1. MnRuSn4 intermetallic in I422: DFT (r2SCAN) conventional cell volume 240.5 Å³, number of formula units Z 2, volume per atom 20.04 Å³
2. AgPS in Pnma: DFT (r2SCAN) conventional cell volume 249.6 Å³, number of atoms in the cell 12
3. In2Al2NSb3 in R3m: DFT (r2SCAN) conventional cell volume (hexagonal axes) 649.2 Å³, number of atoms in the cell 24
4. hafnium zirconium sulfide HfZr3S8 in Amm2: MACE-MPA-0+D3(BJ) (machine-learned potential) conventional cell volume (24 atoms) 485.8 Å³
5. Ag3AsO4 in P-43n: DFT (PBEsol) conventional cell volume 226.4 Å³, number of atoms in the cell 16
6. tungsten niobium iridium oxide WNbIr2O8 in Pmmm: DFT (PBE) conventional cell volume 137.2 Å³, number of atoms in the cell 12
7. rocksalt NbC in Fm-3m: BLYP conventional cell volume (8 atoms) 94.03 Å³, volume per atom 11.75 Å³
8. TlNpGeSe3 in P21/m: r²SCAN+rVV10 conventional cell volume (12 atoms) 349.3 Å³
9. SiGe in P3m1: GFN1-xTB (tight binding) conventional cell volume 276.7 Å³, number of formula units Z 6
10. scandium zirconium vanadium arsenide ScZrV2As2 in I4mm: PET-OMAD-S (machine-learned potential) conventional cell volume 193.1 Å³, number of atoms in the cell 12
11. CaMgLaWO6 in Cm: SevenNet-0 (machine-learned potential) conventional cell volume 279.2 Å³, number of atoms in the cell 20, volume per atom 13.96 Å³
12. scandium indium nitride ScInN2 in P3m1: r²SCAN+D3(BJ) conventional cell volume (4 atoms) 59.12 Å³